{"formula": "NdNiO3", "sg": "Pnma", "xc": "r2SCAN", "volume of the conventional unit cell (Z = 4) [Å³]": 220.8, "volume per atom [Å³]": 11.04}
{"formula": "Al6CoRu5", "sg": "Cmmm", "xc": "PET-OMat-S (machine-learned potential)", "volume of the conventional unit cell (24 atoms) [Å³]": 318.8, "volume per atom [Å³]": 13.28}
{"formula": "GaAl3N3As", "sg": "Cm", "xc": "r2SCAN", "volume of the conventional unit cell (Z = 2) [Å³]": 213.0}
{"formula": "Ca2Pb3O8", "sg": "R-3m", "xc": "r2SCAN+rVV10", "volume of the conventional unit cell (hexagonal axes, Z = 3) [Å³]": 591.2, "volume per atom [Å³]": 15.16}